La7In [Fm-3m] / r²SCAN / average atomic basin volume of lanthanum from Bader analysis 33.1 Å³ / average atomic basin volume of indium from Bader analysis 41.2 Å³
Co<sub>6</sub>PdPt [Fm-3m], double counting: fixed, bands: pbesol, kelvin: 600 / PBEsol+DMFT at 600 K with a fixed double counting / magnetic-ion PDOS normalized to the total DOS at the poorer DMFT gap edge (0 when the gap is absent or determined by a wide band) 0.00 %
Ti4FeCo3 [P4/mmm] / r²SCAN / ω<sub>p</sub> 4.33 eV / Fermi velocity v<sub>F</sub> (rms) 4.34 ×10⁵ m/s / ρ<sub>0λ</sub> product 11.8 ×10⁻¹⁶ Ω m² / transport spin polarisation 53 %
KNp<sub>2</sub>Cl<sub>8</sub> [P-1] / r2SCAN+rVV10 / formation energy from the elements -2.36 eV/atom
Mg(OH)F (magnesium hydroxyfluoride) [Pnma], (1 0 0) face, F-terminated, with Mg beneath, from the bulk band edges / r²SCAN / surface ionization energy 7.51 eV
ZrRu2 on Si(110) / r²SCAN / interfacial energy per unit area (γ<sub>int</sub>) -0.03 J/m²
Rb<sub>3</sub>Na<sub>3</sub>CaBr<sub>8</sub> [R-3m] / r2SCAN+rVV10 / electric field gradient (EFG) V<sub>zz</sub> at rubidium nuclei -4.14 ×10²¹ V/m² / (V<sub>xx</sub> − V<sub>yy</sub>)/V<sub>zz</sub> at the Rb site 0.32 / absolute value of the nuclear quadrupole coupling constant of rubidium 13.4 MHz / highest Rb NQR frequency 6.79 MHz / electric field gradient (EFG) V<sub>zz</sub> at sodium nuclei 0.179 ×10²¹ V/m² / (V<sub>xx</sub> − V<sub>yy</sub>)/V<sub>zz</sub> at the Na site 0.20
Zn2GeSiN4 [I-4], Ge vacancy / r2SCAN with HSE06 band edges (remark: further charges may be stable) / number of unpaired electrons per defect of charge -4 0.00
CsMg<sub>3</sub>CdP<sub>3</sub> [Pmm2] / r2SCAN+D3(BJ) / effective mass of electrons 0.36 m₀
C15H10BrNO2 [Cc] / HSE06 / computed smallest direct band-gap energy E<sub>g</sub>,dir 3.83 eV / computed band gap with SOC 3.82 eV
FeNiAl<sub>2</sub> [Fm-3m] / r2SCAN with spin–orbit coupling / magnetocrystalline anisotropy constant -0.068 MJ/m³ / anisotropy energy E<sub>ani</sub> -0.020 meV per magnetic atom
Ti3Nb4Mo2 [C2/m] / r²SCAN / Re ε<sub>r</sub> at 633 nm wavelength -4.6 / Im(ε) at 633 nm 27
AgCrF<sub>4</sub> [Pmna] / r2SCAN+U shifted to the HSE06 gap / threshold energy for direct absorption of 1 per micrometer 4.67 eV / computed excess of the optical onset over the energy gap 0.27 eV / threshold energy for direct absorption of 10 per micrometer 5.19 eV / direct contribution to the absorption coefficient at 589 nm 0.00 per μm / ideal PCE at 0.5 μm absorber thickness (direct transitions only) 0.0 %
Na2ZnO2 [R-3m] / r²SCAN (remark: without LO-TO splitting) / maximum zone-center phonon frequency (no LO-TO splitting) 419 cm⁻¹
SrNi3In2 [P6/mmm] / r²SCAN / single-crystal elastic constant C11 139 GPa / single-crystal elastic constant C12 47.9 GPa / single-crystal elastic constant C13 67.3 GPa / single-crystal elastic constant C33 202 GPa / single-crystal elastic constant C44 52.2 GPa
Ba<sub>4</sub>CoNbO<sub>8</sub> [Cmmm], calculated at 600 K / r2SCAN+U / median mean free path of heat carriers 23 nm / κ-weighted median phonon speed 2.5 km/s / median phonon scattering time for heat-carrying modes 7.7 ps
Mn<sub>2</sub>VAl [P4/mmm] / r²SCAN / single-crystal elastic constant C11 251 GPa / single-crystal elastic constant C12 -7.0 GPa / single-crystal elastic constant C13 77.4 GPa / single-crystal elastic constant C33 175 GPa / single-crystal elastic constant C44 121 GPa / single-crystal elastic constant C66 52.4 GPa
Ba<sub>2</sub>SrOsO<sub>6</sub> [I4/m] / r²SCAN / ω<sub>p</sub> 0.96 eV / Fermi velocity v<sub>F</sub> (rms) 1.09 ×10⁵ m/s / ρ<sub>0λ</sub> product 78.5 ×10⁻¹⁶ Ω m² / smallest principal plasma frequency 0.29 eV / maximum Drude plasma frequency 1.15 eV / ρ × λ (best axis) 56.8 ×10⁻¹⁶ Ω m²
Sr(HF<sub>2</sub>)<sub>2</sub> [Fddd] / r²SCAN / shortest H–F distance 1.14 Å / shortest Sr–F distance 2.50 Å
9R perovskite barium metasilicate / r²SCAN / density of states effective mass for electrons 0.45 m₀ / N<sub>c</sub> at room temperature 7.5e+18 cm^-3 / gap to the next-higher conduction band 1.49 eV / effective mass of a hole (m*<sub>h</sub>) 2.3 m₀ / m*<sub>DOS</sub>,h 2.1 m₀ / effective density of states for holes at room temperature 7.5e+19 cm^-3
ThSiSe [I4/mmm], +1.5% shear, axes [110] and [001] / PET-MAD-S 1.6 (machine-learned potential) / energy difference ΔE with respect to the unstrained lattice 1.064 meV/atom / σ<sub>shear</sub> 0.955 GPa
Ag<sub>3</sub>CuF<sub>6</sub> [R-3] / r²SCAN / net magnetic moment μ 0.00 μB/atom
GaN covered by amorphous La<sub>0.7</sub>Zn<sub>0.3</sub>O<sub>1.16</sub>N<sub>0.13</sub> / dielectric-dependent PBE0 (remark: a learned potential made the glass) / computed E<sub>g</sub> of the dielectric 3.808 eV
B3 zinc oxide, O vacancy (VO) / r2SCAN with HSE06 band edges (remark: further charges may be stable) / ZPL (h⁺ capture at q = 0) 1.29 eV / classical hole capture barrier (q = 0) 0.08 eV
Zr<sub>3</sub>SiO [Cmcm], (0 1 0) face / the study of adsorption in HSE06+D4 (starting from r2SCAN's structures) / energy of adsorption of hydrogen from D4-corrected HSE06 -1.12 eV
Zn<sub>4</sub>P<sub>6</sub>N<sub>12</sub>S [I-43m], ε_[111] = -4.5%, uniaxial / PBEsol (remark: doubtful) / hole eff. mass (directional harmonic avg.) 1.736 m₀
Rh<sub>2</sub>VSn [I4/mmm], neutral Rh vacancy (Vac<sub>Rh</sub>), at the Rh-rich extreme / r²SCAN / energy of formation 1.80 eV
Be<sub>2</sub>GeCl<sub>6</sub> [C2/c] / r2SCAN with spin–orbit coupling / valence-band spin-splitting energy 0.00 meV / α (VB spin splitting) 0.00 eV Å / spin-orbit-induced spin splitting in the conduction band 0.00 meV / conduction-band spin-splitting coefficient α 0.00 eV Å
CdGeTeO6 [P-31c] / MACE-MPA-0 (machine-learned potential) / volume 12.5 Å³/atom
LaCu<sub>4</sub>Ga [Cmmm] / r²SCAN / absolute value of the nuclear quadrupole coupling constant of gallium 7.58 MHz / highest Ga NQR frequency 4.08 MHz
YTa<sub>6</sub>C<sub>3</sub>S<sub>6</sub> [C2/m] / r²SCAN / B<sub>0</sub> 121 GPa
WCoP8 [P-31c] / r²SCAN / Re ε<sub>r</sub> at 633 nm wavelength 18 / Im(ε) at 633 nm 20